optB88-vdW predicts that Mg1 Pb3 Se2 Te2 in R3m, #160 has a unit cell volume (hexagonal axes) of 755.0 Å³ and a number of formula units Z of 3.
GGA-PBEsol gives β′-AgZn in Pm$\bar{3}$m, #221 a unit cell volume of 30.35 Å³, a number of formula units Z of 1 and a volume per atom of 15.18 Å³.
LDA gives Cu1 Ni1 in Pm$\bar{3}$m, #221 a unit cell volume (Z = 1) of 20.98 Å³.
r²SCAN+rVV10 predicts that Ag3 Al2 Ni1 Ti6 in I4mm, #107 has a unit cell volume (Z = 2) of 379.0 Å³ and a volume per atom of 15.79 Å³.
r²SCAN predicts that Zr3Ir in I-42m has a unit cell volume of 665.3 Å³ and a number of atoms in the cell of 32.
r²SCAN gives Mo2 Ti3 Zn1 in P$\bar{3}$m1, #164 a unit cell volume of 93.00 Å³, a number of formula units Z of 1 and a volume per atom of 15.50 Å³.
r²SCAN predicts that Na1 P1 Ra1 in P6$_3$/mmc, #194 has a unit cell volume of 184.0 Å³ and a number of atoms in the cell of 6.
r²SCAN gives Hf1 Os1 Re1 Ta1 V2 in Cm, #8 a unit cell volume (Z = 2) of 190.4 Å³ and a volume per atom of 15.87 Å³.
HSE gives Mo2 Ta3 W1 in P4/mmm, #123 a unit cell volume of 99.65 Å³ and a number of atoms in the cell of 6.
mBEEF predicts that Al4 Ir1 Rh2 in Cmmm, #65 has a unit cell volume of 202.6 Å³ and a number of atoms in the cell of 14.
PET-OMat-S+D3(BJ) (machine-learned potential) gives C1 Cl2 P2 Sr2 in C2/m, #12 a unit cell volume of 370.8 Å³ and a number of formula units Z of 2.
r²SCAN predicts that URh2Sn in Pnma has a unit cell volume of 303.2 Å³ and a number of atoms in the cell of 16.